Crystal; Theory; Remark; Allen–Feldman κ at 100 K [W/m-K]; Allen–Feldman κ at 150 K [W/m-K]; Allen–Feldman κ at 200 K [W/m-K]; Allen–Feldman κ at 250 K [W/m-K]; Allen–Feldman κ at 400 K [W/m-K]; Allen–Feldman κ at 500 K [W/m-K]
amorphous Al0.39Si0.31Hf0.21Zr0.09O1.805; r2SCAN+rVV10; "a learned potential made the glass; this method failed its lab check; its conductivities tend to be low"; 0.381; 0.559; 0.693; 0.793; 0.963; 1.02